DFT results

tetragonal Pb2HfSnO6 [P4mm]; r2SCAN; volume of the unit cell (Z = 1) 139.4 Å³; volume per atom 13.94 Å³
cubic TiAl12 [Im-3]; SevenNet-0 (machine-learned potential); volume of the unit cell (26 atoms) 434.7 Å³; volume per atom 16.72 Å³
tetragonal Sr4CaTe5 [I4/m]; r2SCAN+rVV10; volume of the unit cell 720.6 Å³; number of formula units Z 2; volume per atom 36.03 Å³
Ca3Bi2Sb [P63/mcm]; r2SCAN; volume of the unit cell (Z = 2) 408.5 Å³